Simulation summary

r2SCAN meta-GGA gives CdIn₂SnAs₃P (P1) a unit cell volume of 444.0 Å³ and a number of formula units Z of 2.
EAM (force field) gives Mg₃Pt₇ (C2/m) a unit cell volume (20 atoms) of 317.5 Å³.
r2SCAN meta-GGA gives Ba₃Ac₂PuN₆ (C2/m) a unit cell volume (24 atoms) of 483.6 Å³.
DFT (PBEsol) predicts that YCoAgB₂ (I4̄m2) has a unit cell volume of 123.2 Å³ and a number of atoms in the cell of 10.